Calculated properties

We ran r2SCAN+rVV10 on Pb2CdSn2S5 [R-3m] (-1.5% biaxial strain in the (0001) plane) and found that its volume per atom is 23.8 Å3/atom.
When orthorhombic CuInTiS4 [#74] is calculated with r2SCAN, the electronic DOS at the Fermi energy is 0.013 per eV per atom.
When Zr2Pt2S2Te3Se3 [Cm] is calculated with rVV10, the theoretical bandgap energy is 0.00 eV.
When cubic ZrFePd4 [#216] is calculated with PET-OMat-S (machine-learned potential), the volume per atom is 16.7 Å3/atom.
We ran r2SCAN on cubic Sc6In2C [#225] and found that its B_0 is 76 GPa.
We ran r2SCAN on Pd8AlSe2 [C2/m] and found that its ρ is 10 g cm⁻³.
We ran r2SCAN+rVV10 on 6R-PbI2 (at 300 K) and found that its median speed of the phonons responsible for heat conduction along the easiest heat-flow direction is 0.86 km s⁻¹ and its median heat-carrier lifetime in the most thermally conductive direction is 11 ps.
When Rb3Pm2AcSe6 [C2/m] is calculated with r2SCAN+rVV10 shifted to the HSE06 gap, the n(589 nm, E ⊥ ab) is 2.27, the real part of the refractive index for E ∥ b at 589 nm is 2.42 and the n_a(589 nm) is 2.42.
When monoclinic AgVCl5 [#15] is calculated with HSE06, the theoretical E_g (direct) is 2.14 eV, the ρ is 2.01 g cm⁻³ and the E_hull (compound itself excluded from the hull) is 32 meV/atom.
When a R3m GeTe(11-20)/P-3m1 BaMg2As2(10-11) junction is calculated with r2SCAN+rVV10 with HSE06 band edges, the CBO (GeTe relative to BaMg2As2) is -0.41 eV.
When S(Ta)^{×} (site 1 of 2) in orthorhombic Ta2MoVS8 [#25] (24-atom cell, from the pure elements) is calculated with rVV10, the defect formation energy is 5.36 eV.
When monoclinic TlPd2F8 [#15] is calculated with r2SCAN, the per-atom electron population of the occupied F(2p) states is 5.5 and the centre of gravity of the occupied F 2p states with respect to the Fermi energy is -4.28 eV.
We ran HSE06 on monoclinic FrAsBrF3 [#12] and found that its theoretical bandgap energy is 5.00 eV.
When Hf8C3N4 [C2/m] is calculated with r2SCAN (remark: metallic, and in good metals electrons carry most of the heat), the B/G is 1.41, the speed of sound (longitudinal) is 6.01 km s⁻¹, the speed of sound (transverse waves) is 3.63 km s⁻¹, the v_m is 4.01 km s⁻¹, the Debye temperature (Θ_D) is 511 K and the κ_L,min is 1.4 W/(m K).
We ran rev-vdW-DF2 on trigonal LaYCu2Si2 [#164] and found that its theoretical bandgap energy is 0.00 eV.
When Ni2RuPt [P4/mmm] is calculated with r2SCAN, the mean Bader basin volume V_Bader of Ni is 10.0 Å3, the mean Bader basin volume V_Bader of Ru is 13.9 Å3 and the mean Bader basin volume V_Bader of Pt is 15.9 Å3.
When C18H10Ca2CuO14 [P-1] is calculated with r2SCAN+rVV10, the energy above the ground-state hull is 148 meV/atom, the atomisation energy per atom is 5.58 eV/atom and the ρ is 2.17 g cm⁻³.
When amorphous Zr61Ti39 oxide is calculated with r2SCAN+rVV10 (remark: a learned potential made the glass), the Cahill minimum lattice thermal conductivity at room temperature is 1.2 W/(m K), the Cahill minimum lattice thermal conductivity κ_min at high temperature is 1.4 W/(m K), the v_L is 6.38 km s⁻¹ and the shear-wave velocity V_S is 3.30 km s⁻¹.
We ran r2SCAN on Zn2Sn2AsP3 [C2] and found that its B_0 is 71 GPa.
When orthorhombic Y2ZnS4 [#62] (at 600 K) is calculated with r2SCAN, the upper cut-off frequency enclosing 50% of the integrated spectral thermal conductivity κ(ω) for 100 nm grains is 50 cm⁻¹ and the upper cut-off frequency enclosing 90% of the integrated spectral thermal conductivity κ(ω) for 100 nm grains is 137 cm⁻¹.
When electrons in Hf3ZrO8 [P1] is calculated with r2SCAN with spin–orbit coupling, the largest ratio of power factor to scattering time at room temperature is 12 ×10¹⁰ W/(m K² s), the largest ratio of power factor to scattering time at 600 K is 28 ×10¹⁰ W/(m K² s) and the largest ratio of power factor to scattering time at 900 K is 37 ×10¹⁰ W/(m K² s).
When MnFeGe [P-62m] is calculated with r2SCAN, the average interband contribution to Im(ε) in the 800–2500 nm range is 30.
We ran LDA on Ag(Sb) in famatinite Cu3SbS4 (1 in 4) (remark: doubtful: it includes the strain energy of another functional's geometry) and found that its ΔE_sub is 1.08 eV.
When Ge(Sb) in cubic AgSbF6 [#206] is calculated with r2SCAN with HSE06 band edges (remark: further charges may be stable), the zero-phonon line energy E_ZPL for capture of an electron by the defect with charge 0 is 2.28 eV, the Franck-Condon shift d_FC for capture of an electron by a center of charge 0 is 1.04 eV, the mean phonon energy of the q → q − 1 electron-capture transition with q = 0 is 51 meV, the classical CC-diagram barrier to nonradiative electron trapping by a defect of charge 0 is 0.36 eV, the luminescence band maximum for radiative capture of an electron by the defect with charge 0 is 1.23 eV and the luminescence band width at room temperature for capture of an electron by the defect with charge 0 is 0.63 eV.
We ran r2SCAN+rVV10 on ZnCoSe2 [P-4m2] (remark: not the ground state) and found that its single-crystal elastic constant C13 is 16.26 GPa, its single-crystal elastic constant C33 is 22.97 GPa, its single-crystal elastic constant C44 is 14.63 GPa, its largest atomic spin magnetic moment is 2.432 Bohr magnetons and its Voigt-Reuss-Hill Poisson ratio ν_VRH is 0.239.
We ran r2SCAN on tetragonal ScAu8Zn4 [#139] and found that its interband part of Im ε(ω) at a photon energy of 3 eV is 7.9 and its interband part of Im ε(ω) at a photon energy of 5 eV is 5.2.
We ran r2SCAN on orthorhombic Sc2HfPt3Ge3 [#38] and found that its (ρλ)_max (worst transport axis) is 31.7 ×10⁻¹⁶ Ω m².
When the (11-22) surface of Th2RuAl3 [P63/mmc] is calculated with r2SCAN, the WF is 3.41 eV.
When rhombohedral KCmO2 [#166] is calculated with r2SCAN, the largest sphere-integrated spin magnetic moment is 6.40 Bohr magnetons.
When monoclinic Rb3SrPu2O9 [#8] is calculated with r2SCAN, the distance between the nearest plutonium and oxygen atoms is 1.92 Å, the distance between the nearest strontium and oxygen atoms is 2.40 Å and the distance between the nearest rubidium and oxygen atoms is 2.99 Å.
We ran r2SCAN on La3Au2Sn2 [C2/m] and found that its perceptual lightness L* is 73, its a* value is 1, its CIELAB b* is 4 and its metric chroma C*_ab is 4.
We ran r2SCAN+rVV10 on triclinic C38H34N6 [#2] and found that its density-of-states mass of conduction electrons is 2.5 m_e, its effective conduction band density of states (300 K) is 1e+20 per cm³, its energy distance from the lowest conduction band to the next is 0.67 eV, its hole mass is 1.8 m_e, its density of states effective mass of holes is 6.1 m_e and its effective valence band density of states (300 K) is 3.7e+20 per cm³.